Computed values

1. Rb2TiBr2Cl4 (I4/mmm, no. 139): LDA unit-cell volume 465.1 Å³, number of atoms in the cell 18
2. KAgZnO2 (Cmcm): HSE unit-cell volume 324.6 Å³, number of atoms in the cell 20, volume per atom 16.23 Å³
3. CdSnSeTe (P4/mmm, no. 123): vdW-DF-cx unit-cell volume (4 atoms) 108.9 Å³
4. Y3Fe4Zn4 (I-43m): GGA-PBE unit-cell volume 409.0 Å³, number of atoms in the cell 22
5. Zr2MoGa2 (P4/mbm, no. 127): r²SCAN unit-cell volume 180.8 Å³, number of formula units Z 2
6. Hg5SSeTe3 (R3m): PET-OMAD-S (machine-learned potential) unit-cell volume (hexagonal axes) 947.0 Å³, number of atoms in the cell 30
7. K5Li2Te2 (P4/nmm, no. 129): r²SCAN unit-cell volume 811.6 Å³, number of formula units Z 2, volume per atom 45.09 Å³
8. HfVN2 (P-3m1, no. 164): PET-OMat-S (machine-learned potential) unit-cell volume 42.62 Å³, number of atoms in the cell 4